Simulation summary

* Sc4SeTe7 [Cm]: HSE06 volume of the unit cell 630.5 Å³, number of formula units Z 2, volume per atom 26.27 Å³
* GaNi5Y12 [Immm]: r2SCAN volume of the unit cell 878.4 Å³, number of formula units Z 2, volume per atom 24.40 Å³
* Ge2Os [Fm-3m]: PBE volume of the unit cell 212.9 Å³, number of formula units Z 4, volume per atom 17.74 Å³
* CuZn8 [I4/mmm]: r2SCAN volume of the unit cell 247.7 Å³, number of atoms in the cell 18
* BaFH [F-43m]: LAK volume of the unit cell 250.3 Å³, number of formula units Z 4, volume per atom 20.86 Å³
* Ge2Pb3Se6 [R-3c]: r2SCAN volume of the unit cell (hexagonal axes) 1903 Å³, number of atoms in the cell 66, volume per atom 28.83 Å³
* GaB2N3 [C2/m]: r2SCAN+rVV10 volume of the unit cell 250.2 Å³, number of atoms in the cell 24
* TaIrPtNi [I-4m2]: PBEsol volume of the unit cell (8 atoms) 113.1 Å³
* Ruddlesden–Popper Al2Nd2O7Sr: r2SCAN volume of the unit cell 280.3 Å³, number of atoms in the cell 24
* GeHf3N2 [P63/mmc]: r2SCAN volume of the unit cell 166.7 Å³, number of atoms in the cell 12
* BaNbO6SrW [F-43m]: r2SCAN+U volume of the unit cell 542.8 Å³, number of atoms in the cell 40
* CaLiS4Ta [I-4]: r2SCANh volume of the unit cell 330.1 Å³, number of formula units Z 2
* O4RuZn [Cmmm]: r2SCAN volume of the unit cell (Z = 2) 126.7 Å³
* Tm2ZnS4 [Pnma]: r2SCAN volume of the unit cell (28 atoms) 644.8 Å³
* N2OSiZr [Cc]: r2SCAN volume of the unit cell 307.7 Å³, number of formula units Z 4
* Eu2Pt6Si [C2/m]: PBEsol volume of the unit cell 319.3 Å³, number of formula units Z 2
* β-Sn [I41/amd]: PET-MAD-S 1.6 (machine-learned potential) volume of the unit cell (4 atoms) 110.3 Å³, volume per atom 27.58 Å³
* Rb2InLaS4 [P2/m]: optPBE-vdW volume of the unit cell 230.2 Å³, number of atoms in the cell 8
* cubic antiperovskite Ba3BiN: PBE+D3(BJ) volume of the unit cell 173.0 Å³, number of atoms in the cell 5, volume per atom 34.59 Å³
* Zr2TiMo3N6 [P312]: r2SCAN volume of the unit cell (12 atoms) 127.9 Å³
* Ag2BeCl4 [I-42m]: r2SCAN+rVV10 volume of the unit cell (Z = 2) 291.9 Å³
* CeAuO [P4/nmm]: r2SCAN volume of the unit cell (Z = 2) 116.3 Å³
* HfIr2 [P63/mmc]: r2SCAN volume of the unit cell 198.5 Å³, number of atoms in the cell 12
* InS [P-6m2]: PBE+D3(BJ) volume of the unit cell (Z = 4) 209.4 Å³
* ordered Hg0.25Zn0.75S [P-4m2]: PET-OMAD-S (machine-learned potential) volume of the unit cell 164.8 Å³, number of atoms in the cell 8
* PdPtSi2 [P21/m]: PBEsol volume of the unit cell (8 atoms) 117.8 Å³
* orthorhombic PdS2: rev-vdW-DF2 volume of the unit cell (12 atoms) 227.4 Å³
* Nb3Ni4Ru5 [Pmmm]: MACE-MPA-0 (machine-learned potential) volume of the unit cell (12 atoms) 166.1 Å³
* Al4As4BSb [I-4m2]: LAK volume of the unit cell (20 atoms) 457.9 Å³
* Np2Rh2In [P4/mbm]: optPBE-vdW volume of the unit cell (10 atoms) 212.1 Å³
* KSi2N3 [Cmc21]: r2SCAN volume of the unit cell 268.6 Å³, number of formula units Z 4
* AuPd4 [R-3m]: PET-OMat-S (machine-learned potential) volume of the unit cell (hexagonal axes) 237.7 Å³, number of atoms in the cell 15